Computed values

At the r²SCAN with HSE06 band edges level, a magnesium dopant on a lanthanum site (MgLa) in Ruddlesden–Popper BaLa2In2O7 (remark: further charges may be stable) shows a (0/−) thermodynamic transition level above the valence band edge of 0.65 eV and a (0/−) thermodynamic transition level below the conduction band edge of 3.43 eV.

According to r²SCAN with HSE06 band edges, a fluorine dopant on an oxygen site (FO) in lithium niobite (LiNbO2) in R3m, rhombohedral (site 3a at 0 0 0.42) (remark: further charges may be stable) has a (+/0) thermodynamic transition level above the valence band edge of 1.32 eV, a (+/0) thermodynamic transition level below the conduction band edge of 1.13 eV, a (0/−) thermodynamic transition level above the valence band edge of 1.50 eV and a (0/−) thermodynamic transition level below the conduction band edge of 0.94 eV.

At the HSE06 level, a zirconium dopant on an indium site (ZrIn) in In2SnO5 in Cmcm, orthorhombic shows a (+/0) thermodynamic transition level above the valence band edge of 2.89 eV and a (+/0) thermodynamic transition level below the conduction band edge of 0.03 eV.

At the r²SCAN with HSE06 band edges level, a carbon dopant on an oxygen site (CO) in CaSi2O5 in P-1, triclinic (site 2i at 0.07 0.2 0.39) (remark: further charges may be stable) shows a (0/−) thermodynamic transition level above the valence band edge of 3.49 eV, a (0/−) thermodynamic transition level below the conduction band edge of 3.45 eV, a (−/2−) thermodynamic transition level above the valence band edge of 4.28 eV and a (−/2−) thermodynamic transition level below the conduction band edge of 2.65 eV.

At the r²SCAN+rVV10 with HSE06 band edges level, a vacant arsenic site (VAs) in ordered In0.75Al0.25As in P-43m, cubic (remark: further charges may be stable) shows a (+/−) thermodynamic transition level above the valence band edge of 0.81 eV and a (+/−) thermodynamic transition level below the conduction band edge of 0.22 eV.

At the r²SCAN with HSE06 band edges level, a sulfur-on-boron antisite defect (SB) in B2CS in I-42d, tetragonal shows a (2+/+) thermodynamic transition level above the valence band edge of 0.06 eV, a (2+/+) thermodynamic transition level below the conduction band edge of 2.16 eV, a (+/0) thermodynamic transition level above the valence band edge of 0.96 eV, a (+/0) thermodynamic transition level below the conduction band edge of 1.26 eV, a (0/−) thermodynamic transition level above the valence band edge of 1.84 eV and a (0/−) thermodynamic transition level below the conduction band edge of 0.38 eV.

At the HSE06 level, a tin dopant on an arsenic site (SnAs) in K2AgAs3Se6 in P21/c, monoclinic (site 4e at 0.39 0.17 0.51) shows a (+/0) thermodynamic transition level above the valence band edge of 0.32 eV, a (+/0) thermodynamic transition level below the conduction band edge of 1.82 eV, a (0/−) thermodynamic transition level above the valence band edge of 0.71 eV and a (0/−) thermodynamic transition level below the conduction band edge of 1.43 eV.

According to HSE06, N on O's site in CaO2 in C2/c has a (+/0) thermodynamic transition level above the valence band edge of 1.81 eV, a (+/0) thermodynamic transition level below the conduction band edge of 3.36 eV, a (0/−) thermodynamic transition level above the valence band edge of 2.99 eV and a (0/−) thermodynamic transition level below the conduction band edge of 2.18 eV.

At the DD-RSH-CAM level, a vacant oxygen site (VO) in Na2LuMoO4(PO4) in Ibca, orthorhombic (site 16f at 0.24 0.01 0.57) (remark: further charges may be stable) shows a (2+/+) thermodynamic transition level above the valence band edge of 5.23 eV, a (2+/+) thermodynamic transition level below the conduction band edge of 2.96 eV, a (+/0) thermodynamic transition level above the valence band edge of 5.83 eV and a (+/0) thermodynamic transition level below the conduction band edge of 2.36 eV.

At the r²SCAN+rVV10 with HSE06 band edges level, a bromine dopant on a tellurium site (BrTe) in LaGaTe2 in P21/m, monoclinic (site 2e at 0.7 0.25 0.42) shows a (+/0) thermodynamic transition level above the valence band edge of 1.52 eV and a (+/0) thermodynamic transition level below the conduction band edge of 0.00 eV.

According to r²SCAN+rVV10 with HSE06 band edges, a vacant silicon site (VSi) in AgAlSiSe4 in I-4, tetragonal (remark: further charges may be stable) has a (2+/+) thermodynamic transition level above the valence band edge of 0.74 eV, a (2+/+) thermodynamic transition level below the conduction band edge of 2.20 eV, a (+/0) thermodynamic transition level above the valence band edge of 0.76 eV, a (+/0) thermodynamic transition level below the conduction band edge of 2.18 eV, a (0/−) thermodynamic transition level above the valence band edge of 1.22 eV and a (0/−) thermodynamic transition level below the conduction band edge of 1.72 eV.

According to HSE06, a silicon interstitial (Si_i) in Tl2SiS3 in P-1, triclinic (remark: further charges may be stable) has a (+/0) thermodynamic transition level above the valence band edge of 1.83 eV and a (+/0) thermodynamic transition level below the conduction band edge of 0.81 eV.

According to DD-RSH-CAM, Nb on Ga's site in ZnInGaO4 in R3m (remark: further charges may be stable) has a (2+/+) thermodynamic transition level above the valence band edge of 3.80 eV and a (2+/+) thermodynamic transition level below the conduction band edge of 0.67 eV.

At the DD-RSH-CAM level, an interstitial hydrogen atom (H_i) in TaRuAs in F-43m, cubic (remark: further charges may be stable) shows a (+/−) thermodynamic transition level above the valence band edge of 1.10 eV and a (+/−) thermodynamic transition level below the conduction band edge of 0.01 eV.

According to HSE06, N on O's site in thortveitite (Sc2Si2O7) in C2/m (site 4i at 0.39 0 0.72) (remark: further charges may be stable) has a (3+/2+) thermodynamic transition level above the valence band edge of 1.20 eV, a (3+/2+) thermodynamic transition level below the conduction band edge of 5.19 eV, a (2+/+) thermodynamic transition level above the valence band edge of 1.46 eV, a (2+/+) thermodynamic transition level below the conduction band edge of 4.93 eV, a (+/0) thermodynamic transition level above the valence band edge of 1.74 eV and a (+/0) thermodynamic transition level below the conduction band edge of 4.65 eV.

According to r²SCAN+rVV10 with HSE06 band edges, a vacant titanium site (VTi) in Ba4TiSb4 in P42/nmc, tetragonal (remark: further charges may be stable) has a (2+/0) thermodynamic transition level above the valence band edge of 0.21 eV, a (2+/0) thermodynamic transition level below the conduction band edge of 0.88 eV, a (0/2−) thermodynamic transition level above the valence band edge of 0.66 eV, a (0/2−) thermodynamic transition level below the conduction band edge of 0.42 eV, a (2−/4−) thermodynamic transition level above the valence band edge of 0.86 eV and a (2−/4−) thermodynamic transition level below the conduction band edge of 0.23 eV.